Q: What does r2SCAN give for CoNi5Pt2 (space group C2/m)?
A: The magnetic moment at the Co site is 2.07 μB.

Q: What does r2SCAN+U give for TlU(PO4)2 (space group P-3m1, #164)?
A: The magnetic moment at the U site is 0.89 μB.

Q: What does r2SCAN+rVV10 give for CmPoBr (space group P4/nmm, #129)?
A: The magnetic moment per Cm site is 6.86 μB and the magnetic moment at the Po site is -0.06 μB.

Task: estimate the r2SCAN result for CrRhZnGa (space group F-43m, #216).
Answer: magnetic moment at the Cr site 3.21 μB and magnetic moment at the Ga site -0.06 μB

Q: What does r2SCAN give for Ti3Fe2Al3 (space group P-62m, #189)?
A: The magnetic moment at the Ti site is -0.52 μB, the magnetic moment at the Fe site is 1.88 μB and the magnetic moment at the Al site is 0.03 μB.

Task: estimate the r2SCAN result for Y2CoSi2 (space group C2/m, #12).
Answer: magnetic moment at the Co site 0.93 μB

Task: estimate the r2SCAN result for Ca3MnAl3Si2 (space group P-62m, #189).
Answer: magnetic moment at the Mn site 3.77 μB and magnetic moment at the Al site -0.07 μB

Q: What does r2SCAN give for AgCr2PaO8 (space group I-4m2, #119)?
A: The magnetic moment at the Pa site is 0.10 μB.

Q: What does r2SCAN give for ZrMnAl (space group Imma, #74)?
A: The magnetic moment at the Zr site is -0.66 μB, the magnetic moment at the Mn site is 3.42 μB and the magnetic moment at the Al site is -0.05 μB.

Task: estimate the r2SCAN+U result for ZnNiAu2O6 (space group C2/c, #15).
Answer: magnetic moment at the Zn site -0.05 μB, magnetic moment at the Ni site 1.39 μB and magnetic moment at the Au site -0.12 μB

Task: estimate the r2SCAN result for V11Fe (space group Immm, #71).
Answer: magnetic moment at the Fe site -1.58 μB

Task: estimate the r2SCAN result for BaMg2Ni9 (space group R-3m, #166).
Answer: magnetic moment at the Ba site -0.04 μB

Q: What does r2SCAN+U give for Gd2CrSbO7 (space group Imma, #74)?
A: The magnetic moment at the Cr site is 2.49 μB.

Q: What does r2SCAN+rVV10 give for Y5GaBi2 (space group Pnma, #62)?
A: The magnetic moment at the Ga site is -0.07 μB.

Q: What does r2SCAN+U give for NaLiNpBr6 (space group P-31c)?
A: The magnetic moment at the Np site is 2.99 μB.

Task: estimate the r2SCAN result for Sc6MgIn (space group P4/mmm, #123).
Answer: magnetic moment at the In site -0.06 μB

Task: estimate the r2SCAN result for Ca2NiCoN2 (space group P4_2/mnm, #136).
Answer: magnetic moment at the Ni site -0.37 μB and magnetic moment at the Co site 1.20 μB

Q: What does r2SCAN give for TaFe2Ni (space group P4/mmm)?
A: The magnetic moment at the Ta site is -0.50 μB, the magnetic moment at the Fe site is 2.02 μB and the magnetic moment at the Ni site is -0.16 μB.

Task: estimate the r2SCAN result for FeCo14Ni (space group Amm2, #38).
Answer: magnetic moment at the Fe site 2.98 μB and magnetic moment at the Ni site 0.78 μB

Q: What does r2SCAN+rVV10 give for CsMnZrSe3 (space group Cmcm, #63)?
A: The magnetic moment at the Mn site is 3.91 μB and the magnetic moment at the Zr site is -0.31 μB.

Task: estimate the r2SCAN+U+rVV10 result for AgWCl6 (space group P-1, #2).
Answer: magnetic moment at the W site 0.66 μB

Q: What does r2SCAN give for MnCo4Ni8 (space group C2/m, #12)?
A: The magnetic moment at the Mn site is 3.43 μB.

Q: What does r2SCAN+U give for K2CuPt2O6 (space group C2/m, #12)?
A: The magnetic moment at the Cu site is 0.71 μB.

Q: What does r2SCAN+U give for RbNaNpF6 (space group P-31c)?
A: The magnetic moment at the Np site is 2.58 μB.

Task: estimate the r2SCAN+rVV10 result for C2H8CoMoN2O4 (space group P21/c).
Answer: magnetic moment at the Co site 2.53 μB

Task: estimate the r2SCAN+rVV10 result for Rb3GdBr2Cl4 (space group C2).
Answer: magnetic moment at the Gd site 6.95 μB

Q: What does r2SCAN+U give for K2FeMo2O8·2H2O (space group P-1, #2)?
A: The magnetic moment at the Fe site is 3.47 μB.

Q: What does r2SCAN give for Li4MnSc3S8 (space group R-3m, #166)?
A: The magnetic moment at the Mn site is 3.86 μB.

Q: What does r2SCAN give for LuFe2 (space group P6_3/mmc, #194)?
A: The magnetic moment at the Lu site is -0.45 μB.

Q: What does r2SCAN+rVV10 give for NaPaI4 (space group C2/m, #12)?
A: The magnetic moment at the Pa site is 1.59 μB.

Task: estimate the r2SCAN result for Fe4Rh3Pt2 (space group C2/m, #12).
Answer: magnetic moment at the Pt site 0.47 μB

Task: estimate the r2SCAN result for Gd(SO3)F (space group P2_1/m, #11).
Answer: magnetic moment at the Gd site 6.84 μB